DFT results

According to r2SCAN, CuAu7Al2 [I4/mmm, No. 139] has an absorption cross section per unit volume of a small sphere in water from 400 to 700 nm of 22 μm²/μm³ and an absorption cross section per unit volume of a small sphere in water from 700 to 1350 nm of 1.2 μm²/μm³.

At the r2SCAN+rVV10 level, BaCa2As2 [P-3m1, No. 164] shows an average on-site force constant of Ba of 54 N/m, an average on-site force constant of Ca of 80 N/m and an average on-site force constant of As of 79 N/m.

According to r2SCAN, HfCo3Al2 [P-3m1, No. 164] has a maximum ρλ over the transport axes of 26.2 ×10⁻¹⁶ Ω m².

At the r2SCAN level, TaV2Al4 [I4/mmm] shows a formation enthalpy of -0.31 eV/atom.

According to HSE06, Ti2MoNi [P4/mmm, No. 123] has a lowest optical phonon frequency at Γ (imaginary shown as negative) of 88.53 1/cm.

According to r2SCAN+SOC, valence-band holes in lanthanum diselenide [P2_1/c, No. 14] (remark: The undoped crystal's own electrons and holes change the coefficient by 10 μV/K or more up to 10¹⁸ per cm³ at 600 K and up to 10¹⁹ at 900 K, and the second set's often at heavier doping and lower temperature too. Those values hang on the gap, and on giving electrons and holes the same relaxation time. r2SCAN usually makes a gap too narrow. HSE06 gives these bands a gap of 0.66 eV) has a largest ratio of power factor to scattering time at room temperature of 30 ×10¹⁰ W/(m K² s), a largest ratio of power factor to scattering time at 600 K of 58 ×10¹⁰ W/(m K² s) and a largest ratio of power factor to scattering time at 900 K of 80 ×10¹⁰ W/(m K² s).

According to r2SCAN, ZrCuInGa [Pmmm, No. 47] has a modulus of rigidity of 64.2 GPa, a Young's modulus of 161 GPa, a ν of 0.26, a calculated density of 7.97 g cm⁻³, a bulk modulus under hydrostatic loading of 111 GPa and a universal anisotropy index A^U of 0.13.

According to r2SCAN+rVV10, the ThBi(111) surface [Pm-3m, No. 221] (a half-occupied layer of Bi termination above Th) has an electron work function of 3.86 eV.

According to PET-MAD-S 1.6 (machine-learned potential), Ir2AgCu3Al2 [R3m, No. 160] (ε_biax = +2% in the (0001) plane) has a mean atomic volume of 13.7 A^3/atom.

According to r2SCAN, the (211) surface of Cu2MgO4 [I41/a] (ending in O over O and MgO, from the bulk band edges) has a CBM depth below vacuum of 6.02 eV.

According to r2SCAN with HSE06 band edges, interstitial Te in SrGeTeO6 [P312] (remark: further charges may be stable) has an ε(1+/0) − Ev of 3.73 eV and an Ec − ε(1+/0) of 1.40 eV.

At the r2SCAN level, Hf2Rh2Al [Immm, No. 71] shows an average Hf Bader charge of 1.59 e, an average Rh Bader charge of -2.34 e and an average Al Bader charge of 1.51 e.

At the rVV10 level, CoBr3 [C2/m] shows a lowest optical phonon frequency at Γ (imaginary shown as negative) of 75.42 1/cm.

At the mTASK level, Cs3ReO4 [I-42m, No. 121] shows a theoretical Eg (direct) of 2.867 eV.

At the HSE06 level, Tl2TaBr4Cl2 [C2/m, No. 12] shows a theoretical smallest direct gap of 1.56 eV.

At the r2SCAN level, Na2SrInF8 [Pmmm, No. 47] shows a mean atomic volume of 13.5 A^3/atom.

At the r2SCAN level, the C54 titanium disilicide(101) surface shows an electron work function of 4.95 eV. Measurements on TiSi2 (Fddd) find a work function of 3.95 eV.

According to r2SCAN, the (150) surface of YCu4Si2 [Cmmm] has an electron work function of 4.19 eV.

At the MACE-MPA-0 (machine-learned potential) level, SrAg2SiSSe3 [P1] shows a lowest optical phonon frequency at Γ (imaginary shown as negative) of 28.28 1/cm.

According to r2SCAN, Mg10TiSnO8(BO3)4 [C2/m] has a mean atomic volume of 9.7 A^3/atom.

According to r2SCAN, Ba3Ga2Si2 [Immm] has an ε″ (interband, 0.5 eV) of 5.6, an ε″ (interband, 0.75 eV) of 8.4, an ε″ (interband, 1 eV) of 11, an ε″ (interband, 1.25 eV) of 12, an ε″ (interband, 1.5 eV) of 12 and an ε″ (interband, 2 eV) of 13.

According to r2SCAN+rVV10, BaSrMgRh [R3m, No. 160] has a bulk modulus under hydrostatic loading of 16.9 GPa.

At the r2SCAN level, Y15Ge16VO56 [Cm, No. 8] shows a mean atomic volume of 11.0 A^3/atom.

At the r2SCAN level, HfTi4Nb2 [R-3m] shows a Hf 5d electron count per atom (filled states) of 3.2, a barycentre of the filled part of the Hf 5d band referenced to the Fermi energy of -1.35 eV, a Ti 3d electron count per atom (filled states) of 2.8, a barycentre of the filled part of the Ti 3d band referenced to the Fermi energy of -1.12 eV, a Nb 4d electron count per atom (filled states) of 4.5 and a barycentre of the filled part of the Nb 4d band referenced to the Fermi energy of -1.52 eV.

According to r2SCAN, NbRuIrPt [Pmmm, No. 47] has a L* value of 84, a CIELAB a* of 0.00, a CIELAB b* of -1 and a C* value in CIELAB color space of 1.

At the r2SCAN+rVV10 level, cubic GaAs (100) on a cubic AlAs (100) substrate, coincidence cell 2 shows a shortest interatomic distance across the interface of 2.45 Å and a potential energy step across the interfacial dipole layer of -0.06 eV.

At the r2SCANh, of the electrons alone, at long wavelengths level, hatchite (TlAgPbAs2S5) shows a linear birefringence of 0.250 and an optical refractive index of 2.687.

According to r2SCAN, NiFe2Se4 [C2/m, No. 12] has a bulk elastic modulus of 52 GPa.

At the r2SCAN level, V2CuAu [P4mm] shows an EFG tensor eigenvalue Vzz for Cu of -1.74 ×10²¹ V/m², an EFG asymmetry parameter η at the Cu site of 0.00, a modulus of the copper nuclear quadrupole coupling e²Qq/h of 9.25 MHz and a frequency of the uppermost Cu NQR line of 4.62 MHz.

According to r2SCAN+rVV10, alpha-cesium antimony chloride [P-3m1, No. 164] has a formation energy relative to the convex hull of 0.0 meV/atom, an E_coh of 3.13 eV/atom, a calculated density of 3.55 g cm⁻³ and a heat of formation with spin-orbit effects included of -1.711 eV/atom.

At the r2SCAN+U level, Ba2MgFe2B2P4O18 [P1] shows an effective hole mass along a direction 3° from the a axis of 32 m_e.

At the EAM (force field) level, Mo2NiPt [Pmm2] (at 2 GPa) shows a mean atomic volume of 14.6 A^3/atom.